Simulation summary

Compound & Symmetry & Theory & Result \\
\hline
V$_{5}$W$_{4}$Ru & #123 & DFT-r2SCAN & density of states at the Fermi level 0.50 per eV per atom \\
R-3c Al2O3(11-23) on Fm-3m MnS(100) & - & r²SCAN+rVV10 & W$_{sep}$ 1.36 J/m²; smallest cross-interface atomic separation 2.11 Å; potential step due to the interface dipole -1.02 eV \\
Ti$_{6}$FeS$_{2}$ & #189 & DFT-r2SCAN & μ_0M_s 0.027 T; spin polarization at E$_{F}$ 13 % \\
RbKGaF$_{5}$ & #47 & DFT-PBEsol & G$_{VRH}$ 12.42 GPa; aggregate Young's modulus Y (VRH) 32.03 GPa; Poisson's ratio from the Hill-averaged bulk and shear moduli 0.289; polycrystalline longitudinal sound velocity 3.528 km s⁻¹; shear sound speed (polycrystalline) 1.922 km s⁻¹ \\